the TiSnO4(010) surface (space group Cmmm) was studied in r²SCAN, where its ΔE_ads(CO) at a metal/metalloid cation site equals -0.41 eV. the BaCu2O2(001) surface (space group I41/amd) (on: cation) was studied in r²SCAN, where its ΔE_ads(CO) at a metal/metalloid cation site equals -0.54 eV.